MgCaBaSbP (Cmc2_1, No. 36), Li_Ca; HSE06 (remark: further charges may be stable); charge-state transition level (0/−) referenced to the VBM 0.04 eV; charge-state transition level (0/−) under the CBM 1.26 eV
CH10AlFN2O6P2 (Cmcm, No. 63), Cl_O, at (x, y, z) = (0.17, 0.61, 0.25), Wyckoff 8g; DD-RSH-CAM; charge-state transition level (+/−) referenced to the VBM 6.52 eV; charge-state transition level (+/−) under the CBM 3.59 eV
Rh2HgSe4 (Fd-3m, No. 227), Hg_Se; r2SCAN with HSE06 band edges (remark: further charges may be stable); charge-state transition level (2+/+) referenced to the VBM 0.78 eV; charge-state transition level (2+/+) under the CBM 0.17 eV
monoclinic HfO2 (P2_1/c, No. 14), Zr_Hf-C_O; r²SCAN (remark: C_O–Zr_Hf(+6) has rearranged away from the named sites; C_O–Zr_Hf(+6) may not be converged); charge-state transition level (6+/4+) referenced to the VBM 1.24 eV
Tm3B5O12 (Pmna), interstitial O; DD-RSH-CAM (remark: 4f levels left out); charge-state transition level (−/2−) referenced to the VBM 5.50 eV; charge-state transition level (−/2−) under the CBM 3.44 eV
BaSi2O5 (C2/c), C on O's site, site 8f at 0.24 0.44 0.78; r2SCAN with HSE06 band edges; charge-state transition level (2+/+) referenced to the VBM 1.51 eV; charge-state transition level (2+/+) under the CBM 5.06 eV; charge-state transition level (+/0) referenced to the VBM 3.27 eV; charge-state transition level (+/0) under the CBM 3.31 eV; charge-state transition level (0/−) referenced to the VBM 3.73 eV; charge-state transition level (0/−) under the CBM 2.85 eV